DFT results

r2SCAN+rVV10 with HSE06 band edges predicts that a NdHg(110)/ZrSe2(0001) Schottky contact (remark: this method failed a lab check: a barrier's change between two metals on one substrate; 4f levels left out) has an electron barrier height of 0.136 eV and a hole barrier height of 0.710 eV.
r2SCAN+rVV10 with HSE06 band edges gives I4/mcm Ta2Si(211) on F-43m ZnTe(100) (remark: this method failed a lab check: a barrier's change between two metals on one substrate) an electron barrier height of 1.63 eV and a hole barrier height of 0.403 eV.
r2SCAN+rVV10 with HSE06 band edges gives an In(101)/YScO3(001) Schottky contact (remark: this method failed a lab check: a barrier's change between two metals on one substrate) an electron barrier height of 2.93 eV and a hole barrier height of 3.37 eV.
r2SCAN+rVV10 with HSE06 band edges gives an Ir(111)/B4C(010) Schottky contact (remark: this method failed a lab check: a barrier's change between two metals on one substrate) an electron barrier height of 2.28 eV and a hole barrier height of 1.50 eV.
r2SCAN+rVV10 with HSE06 band edges gives a Pt3Te4(0001)/La4O4Se3(100) Schottky contact (remark: this method failed a lab check: a barrier's change between two metals on one substrate) an electron barrier height of 1.36 eV and a hole barrier height of 0.866 eV.
r2SCAN+rVV10 with HSE06 band edges predicts that an Au(100)/monoclinic ZrO2(11-1) Schottky contact, fit 2 (remark: this method failed a lab check: a barrier's change between two metals on one substrate) has an electron barrier height of 2.01 eV and a hole barrier height of 3.19 eV. Experimentally, Au on ZrO2 has a Schottky barrier for electrons of 3.5 eV (ALD film on (100) Si, internal photoemission).
r2SCAN+rVV10 with HSE06 band edges predicts that an Au(100)/Na3OCl(100) Schottky contact (remark: this method failed a lab check: a barrier's change between two metals on one substrate) has an electron barrier height of 1.31 eV and a hole barrier height of 2.35 eV.
r2SCAN with hybrid band edges gives a-La0.8Sc0.2O1.5 on top of GaN (remark: a learned potential made the glass; this method failed a lab check: barrier for electrons) a ΔEc (barrier for electrons) of 2.052 eV.
r2SCAN with HSE06 band edges gives the ScNiSi/diamond(001) metal-semiconductor junction (remark: this method failed its lab check) an electron barrier height of 3.54 eV and a hole barrier height of 1.76 eV.
r2SCAN+rVV10 with HSE06 band edges gives a δ-NbN(100)/MgTe(10-10) Schottky contact (remark: this method failed a lab check: a barrier's change between two metals on one substrate) an electron barrier height of 1.14 eV and a hole barrier height of 1.97 eV.
r2SCAN with HSE06 band edges gives the AuPb2/Si(111) metal-semiconductor junction (remark: this method failed its lab check) an electron barrier height of 0.79 eV and a hole barrier height of 0.33 eV.
r2SCAN with HSE06 band edges gives Ca2In on β-Ga2O3(001) (remark: this method failed its lab check) an electron barrier height of -0.31 eV and a hole barrier height of 4.49 eV.